Computed values

PBEsol+DMFT gives Mo3InO9 in P6mm, no. 183 (+1.2% uniaxial strain along [0001]) an electronic specific-heat coefficient γ of 34.81 mJ/(mol K²).
PBEsol+DMFT predicts that Mn3Fe3Co2Ni2 in P4mm, no. 99 has an electronic specific-heat coefficient γ of 118.7 mJ/(mol K²).
PBEsol+DMFT predicts that ZrNi2Ge in P6_3/mmc, no. 194 (+2.4% biaxial strain in the (0001) plane) has an electronic specific-heat coefficient γ of 9.200 mJ/(mol K²).
PBEsol+DMFT predicts that Sr2VS4 in I4/mmm has an electronic specific-heat coefficient γ of 24.710 mJ/(mol K²).
PBEsol+DMFT gives Ru9O10 in P-1, no. 2 an electronic specific-heat coefficient γ of 74.67 mJ/(mol K²).
PBEsol+DMFT gives the Mg3RhGa2 (001) surface in Immm, no. 71 (7.7 Å film) an electronic specific-heat coefficient γ of 8.598 mJ/(mol K²).
PBEsol+DMFT gives Ni3Co in P6_3/mmc, no. 194 (-1.2% biaxial strain in the (0001) plane) an electronic specific-heat coefficient γ of 87.68 mJ/(mol K²).
PBEsol+DMFT gives Ti3C2Ta in P63/mmc an electronic specific-heat coefficient γ of 10.410 mJ/(mol K²).
PBEsol+DMFT gives RuGe in Pnma, no. 62 an electronic specific-heat coefficient γ of 4.500 mJ/(mol K²).
PBEsol+DMFT predicts that IrNi6Cu2Ag3 in Immm, no. 71 has an electronic specific-heat coefficient γ of 84.53 mJ/(mol K²).
PBEsol+DMFT gives Au6CuPdIn2 in P3m1, no. 156 (1 + 1 superlattice) an electronic specific-heat coefficient γ of 7.80 mJ/(mol K²).
PBEsol+DMFT predicts that Ir5Ni in Cmmm has an electronic specific-heat coefficient γ of 21.012 mJ/(mol K²).